Within r²SCAN, intermetallic HfAu3Al (space group Pm-3m) is found to have a V_zz at the Hf nucleus of 11.0 ×10²¹ V/m², a η of the EFG at Hf of 0.00, a V_zz at the Al nucleus of 0.31 ×10²¹ V/m² and a η of the EFG at Al of 0.00.
Within r²SCAN, Ag2HF3 (space group P-1) is found to have a V_zz at the H nucleus of 1.09 ×10²¹ V/m², a η of the EFG at H of 0.04, an absolute value of the nuclear quadrupole coupling constant of hydrogen of 0.075 MHz and a highest zero-field quadrupole resonance frequency of the H nuclei of 0.057 MHz.
intermetallic FeCoGa2 (space group I4/mmm) was studied in r²SCAN, where its V_zz at the Ga nucleus equals -2.74 ×10²¹ V/m², its η of the EFG at Ga equals 0.00, its absolute value of the nuclear quadrupole coupling constant of gallium equals 11.3 MHz and its highest zero-field quadrupole resonance frequency of the Ga nuclei equals 5.67 MHz.
SrAgGaAl2 (space group Imm2) was studied in r²SCAN, where its V_zz at the Ga nucleus equals 2.62 ×10²¹ V/m², its η of the EFG at Ga equals 0.43, its absolute value of the nuclear quadrupole coupling constant of gallium equals 10.8 MHz and its highest zero-field quadrupole resonance frequency of the Ga nuclei equals 5.57 MHz.